Calculated properties

Task: estimate the PBE+D4 result for CdO in Fm-3m.
Answer: volume of the conventional unit cell (Z = 4) 106.6 Å³

Q: What does r²SCAN give for Y2IrSi2 in C2/m?
A: The volume of the conventional unit cell is 391.6 Å³ and the number of atoms in the cell is 20.

Task: estimate the HSE result for AlAsIn₂Te₃ in Pm.
Answer: volume of the conventional unit cell (Z = 1) 228.5 Å³ and volume per atom 32.65 Å³

Q: What does r²SCANh+SOC give for Bi₂CaMg₃N₆ in P1?
A: The volume of the conventional unit cell is 182.0 Å³, the number of formula units Z is 1 and the volume per atom is 15.17 Å³.

Task: estimate the r²SCAN result for Al₃Bi₈Ga₅ in Amm2.
Answer: volume of the conventional unit cell (32 atoms) 1028 Å³

Task: estimate the GGA-PBEsol result for Se₄Ti₅ in I4/m.
Answer: volume of the conventional unit cell 315.7 Å³ and number of atoms in the cell 18

Task: estimate the r²SCAN result for Se₄TiW in Cmmm.
Answer: volume of the conventional unit cell (12 atoms) 265.3 Å³

Q: What does PET-OMat-S (machine-learned potential) give for Ga₂Hg₃Pt₃ in Pm?
A: The volume of the conventional unit cell is 167.2 Å³, the number of atoms in the cell is 8 and the volume per atom is 20.90 Å³.

Q: What does SevenNet-0 (machine-learned potential) give for Co₂Ga₃Pt in P4/mmm (remark: doubtful: it relaxed to a cell whose proportions differ from the given one's by over 8%)?
A: The volume of the conventional unit cell (6 atoms) is 78.75 Å³.

Task: estimate the r²SCAN result for Ag₃SnSr in Cm.
Answer: volume of the conventional unit cell (Z = 2) 246.7 Å³

Task: estimate the GGA-PBEsol result for Cu₂Ru₃TaTi₄ in R3m.
Answer: volume of the conventional unit cell (hexagonal axes, 30 atoms) 430.7 Å³

Q: What does GGA-PBEsol give for ZnTe in P6422?
A: The volume of the conventional unit cell (6 atoms) is 150.7 Å³.

Task: estimate the PET-OMat-S (machine-learned potential) result for CuNi₂Ti in I4/mmm.
Answer: volume of the conventional unit cell 96.45 Å³ and number of atoms in the cell 8

Q: What does PET-MAD-S 1.6 (machine-learned potential) give for RuPtAl2 in Fmm2?
A: The volume of the conventional unit cell (64 atoms) is 875.9 Å³.

Task: estimate the DFT-LDA result for NaH in Fm-3m.
Answer: volume of the conventional unit cell 103.3 Å³ and number of atoms in the cell 8

Task: estimate the r²SCAN result for Al₂Fe₂PdRhTi₂ in P-4m2 (remark: doubtful).
Answer: volume of the conventional unit cell 107.0 Å³ and number of atoms in the cell 8

Task: estimate the MACE-MPA-0 (machine-learned potential) result for Cd₄GaInO₆ in P2/m.
Answer: volume of the conventional unit cell 163.0 Å³ and number of atoms in the cell 12

Q: What does r²SCAN give for Hf₃MgN in Pm-3m?
A: The volume of the conventional unit cell (Z = 1) is 88.25 Å³.

Task: estimate the r²SCAN result for rock-salt yttrium monoantimonide.
Answer: volume of the conventional unit cell (Z = 4) 239.4 Å³ and volume per atom 29.92 Å³

Task: estimate the r²SCAN result for AuGeMn in Cmcm.
Answer: volume of the conventional unit cell 203.3 Å³ and number of formula units Z 4

Q: What does LAK give for HfGeO4 in Cm?
A: The volume of the conventional unit cell (Z = 4) is 309.7 Å³.

Task: estimate the r²SCAN result for Ba8Ru7O24 in P-3m1.
Answer: volume of the conventional unit cell 542.5 Å³ and number of atoms in the cell 39

Q: What does rVV10 give for BLi₂Pd₃ in P4₃32?
A: The volume of the conventional unit cell is 322.6 Å³, the number of formula units Z is 4 and the volume per atom is 13.44 Å³.

Task: estimate the r²SCAN result for Ge₈Na₁₅PSn in Cmcm.
Answer: volume of the conventional unit cell 2491 Å³, number of atoms in the cell 100 and volume per atom 24.91 Å³

Task: estimate the r²SCAN result for BaPdSr₂ in Pnna.
Answer: volume of the conventional unit cell 744.6 Å³ and number of atoms in the cell 16

Q: What does r²SCAN give for La2MgHfO6 in P21/c?
A: The volume of the conventional unit cell (Z = 2) is 263.0 Å³.

Task: estimate the r²SCAN result for K₃O₆Os in P2₁.
Answer: volume of the conventional unit cell (Z = 2) 332.0 Å³

Task: estimate the r²SCAN result for NbZn₃ in P-6m2.
Answer: volume of the conventional unit cell (4 atoms) 61.77 Å³ and volume per atom 15.44 Å³

Task: estimate the GGA-PBEsol result for Ge₃W₅ in P6₃/mcm.
Answer: volume of the conventional unit cell 242.2 Å³ and number of atoms in the cell 16

Q: What does r²SCAN give for CaGd₄O₇ in P-1?
A: The volume of the conventional unit cell (Z = 4) is 717.1 Å³ and the volume per atom is 14.94 Å³.

Q: What does r²SCAN+rVV10 give for InNaTe₄Zn₂ in I-42m?
A: The volume of the conventional unit cell (Z = 2) is 518.1 Å³.

Task: estimate the AM05 result for monoclinic copper germanium sulphide in Cc.
Answer: volume of the conventional unit cell (24 atoms) 432.5 Å³